DFT results

[r2SCAN] CsYW₂O₈ in P-3m1: energy offset between the first and second valence bands = 0.00 eV
[r2SCAN] Sr₂YSbO₆ in Fm-3m: energy offset between the first and second valence bands = 0.00 eV
[r2SCAN+rVV10] BaPbHgO2Br2 in Cm: energy offset between the first and second valence bands = 0.27 eV
[r2SCAN] Ca₃Hf₂ZrN₆ in C2/m: energy offset between the first and second valence bands = 0.00 eV
[r2SCAN] MoFe₂P₁₂ in Pbcn: energy offset between the first and second valence bands = 0.00 eV
[r2SCAN] LiTlO₂ in I4₁/amd: energy offset between the first and second valence bands = 0.00 eV
[r2SCAN+rVV10] C₉H₆O₇Sr in P-1: energy offset between the first and second valence bands = 0.00 eV
[r2SCAN+rVV10] LiBi₂Cl₇ in P-1: energy offset between the first and second valence bands = 0.03 eV
[r2SCAN] CaGeF in R-3m: energy offset between the first and second valence bands = 0.00 eV
[r2SCAN] BaCa₆O(AsO₄)₄ in R-3m: energy offset between the first and second valence bands = 0.00 eV
[r2SCAN+rVV10] LiTlY₂Cl₈ in P2/m: energy offset between the first and second valence bands = 1.22 eV
[r2SCAN] GaMoO₄F in P4/nmm: energy offset between the first and second valence bands = 0.44 eV
[r2SCAN] La₂Pa₂O₇ in Fd-3m: energy offset between the first and second valence bands = 0.53 eV
[r2SCAN] enargite-type Cu₃PS₄: energy offset between the first and second valence bands = 0.00 eV
[r2SCAN] InSe₂O₅F in C222₁: energy offset between the first and second valence bands = 0.00 eV
[r2SCAN+rVV10] (HCl)(Cl₂) in P-1: energy offset between the first and second valence bands = 0.00 eV
[r2SCAN] Li₆Zn₃(BO₃)₄ in P-1: energy offset between the first and second valence bands = 0.01 eV
[r2SCAN+rVV10] KTl2BS3 in P21/m: energy offset between the first and second valence bands = 0.39 eV
[r2SCAN] Rb₂TlZrOF₅ in I4mm: energy offset between the first and second valence bands = 1.08 eV
[r2SCAN] AgSb5O13 in Cmcm: energy offset between the first and second valence bands = 0.00 eV
[r2SCAN] CsNaTc₂O₈ in R-3m: energy offset between the first and second valence bands = 0.00 eV
[r2SCAN] SrZn₂F₆ in C2/m: energy offset between the first and second valence bands = 0.00 eV
[r2SCAN] TlErF4 in Cmcm: energy offset between the first and second valence bands = 0.00 eV
[r2SCAN+rVV10] KLa₂CuS₄ in Cmcm: energy offset between the first and second valence bands = 0.00 eV
[r2SCAN] FrPaO₃ in Pm-3m: energy offset between the first and second valence bands = 0.00 eV
[r2SCAN+rVV10] PrNdCl₃ in C2/m: energy offset between the first and second valence bands = 0.29 eV
[r2SCAN+rVV10] SrYCuTeS₂ in Cmcm: energy offset between the first and second valence bands = 0.23 eV
[r2SCAN+rVV10] Rb₂ZrBr₂Cl₄ in I4/mmm: energy offset between the first and second valence bands = 0.00 eV
[r2SCAN+rVV10] Ag2HgSiTeSe3 in Cm: energy offset between the first and second valence bands = 0.25 eV
[r2SCAN] AcReO₄F₂ in P1: energy offset between the first and second valence bands = 0.07 eV
[r2SCAN] AgP₃O₈ in C2/m: energy offset between the first and second valence bands = 0.42 eV
[r2SCAN] RbY(SO₄)₂ in P2/c: energy offset between the first and second valence bands = 0.00 eV